DFT results

formula	space group	system	theory	remark	result
rhombohedral AlZnPSe	R3m	holes	HSE06 + SOC	-	maximum PF/τ at 300 K with a Seebeck coefficient of at least 100 μV/K in magnitude 9.9 ×10¹⁰ W/(m K² s)
reidite (ZrSiO₄)	-	electrons as charge carriers	HSE06 + SOC	The electrons are so heavy that they may hop rather than move in bands, which the calculation assumes	(S²σ/τ)_max at T = 300 K 18 ×10¹⁰ W/(m K² s); (S²σ/τ)_max at T = 600 K 21 ×10¹⁰ W/(m K² s); (S²σ/τ)_max at T = 900 K 21 ×10¹⁰ W/(m K² s)
half-Heusler ZrNiGe	F-43m	electrons	HSE06 + SOC	-	(S²σ/τ)_max at T = 300 K 16 ×10¹⁰ W/(m K² s); (S²σ/τ)_max at T = 600 K 42 ×10¹⁰ W/(m K² s); (S²σ/τ)_max at T = 900 K 72 ×10¹⁰ W/(m K² s)
NASICON-type KSn₂P₃O₁₂	-	holes	HSE06 + SOC	The holes are so heavy that they may hop rather than move in bands, which the calculation assumes	(S²σ/τ)_max at T = 300 K 4.2 ×10¹⁰ W/(m K² s); (S²σ/τ)_max at T = 600 K 4.5 ×10¹⁰ W/(m K² s); (S²σ/τ)_max at T = 900 K 5.0 ×10¹⁰ W/(m K² s)